DFT results

## chalcopyrite zinc germanium phosphide, missing Ge atom (VGe)
r²SCAN with HSE06 band edges results
remark: further charges may be stable
zero-phonon line energy E<sub>ZPL</sub> for capture of an electron by the defect with charge +1: 1.55 eV
Franck-Condon shift d<sub>FC</sub> for capture of an electron by a center of charge +1: 0.35 eV
mean phonon energy E<sub>ph</sub> for capture of an electron by the +1 charge state: 25 meV
lower-bound estimate of the Huang–Rhys parameter S for electron trapping in charge state +1: 13.8
classical activation energy for non-radiative electron capture by a centre of charge +1: 1.04 eV
photoluminescence peak energy for radiative recombination of a conduction-band electron with the defect in charge state +1: 1.20 eV